- TaMn2 (P63/mmc): PBEsol cell volume 152.0 Å³, number of atoms in the cell 12, volume per atom 12.67 Å³
- MgScGaSnN4 (Pm): r2SCAN cell volume V (Z = 1) 107.0 Å³
- InAlN2 (P3m1): PBE conventional cell volume 53.03 Å³, number of formula units Z 1
- ScMg5 (P4/mmm): r2SCAN unit cell volume 136.7 Å³, number of formula units Z 1, volume per atom 22.79 Å³